Calculated properties

* SnSi2Ge in P3m1: PET-OMat-S (machine-learned potential) unit-cell volume (4 atoms) 99.75 Å³, volume per atom 24.94 Å³
* orthorhombic Ba2Cu2O5 in Pmmm: r2SCAN unit-cell volume 127.1 Å³, number of formula units Z 1
* orthorhombic Gd2TiO5: r2SCAN unit cell volume 445.1 Å³, number of formula units Z 4, volume per atom 13.91 Å³
* tetragonal LaRuGe3 in I4mm: HSE06 cell volume (Z = 2) 197.4 Å³
* Nb6FeSn2 in P-62m: PBEsol cell volume 160.0 Å³, number of atoms in the cell 9, volume per atom 17.78 Å³
* orthorhombic Fe2Co2Ni3Pt in Fmmm: PBEsol unit cell volume (32 atoms) 362.3 Å³
* orthorhombic MoSe4 in Cccm: r2SCAN+rVV10 conventional cell volume (20 atoms) 467.2 Å³
* stannite-type CuMn2InSe4 in I-42m: HSE06 unit cell volume (Z = 2) 405.3 Å³
* monoclinic AuRhS2 in P2/c: HSE06 volume of the conventional unit cell (8 atoms) 147.4 Å³
* hexagonal ScReC2 in P6_3/mmc: PBE unit-cell volume (8 atoms) 86.32 Å³
* hexagonal Cr3OsH2 in P-6m2: PBE unit cell volume 53.40 Å³, number of formula units Z 1
* orthorhombic CoFe3Ni8 in Fmmm: PET-OMat-S (machine-learned potential) cell volume (48 atoms) 527.8 Å³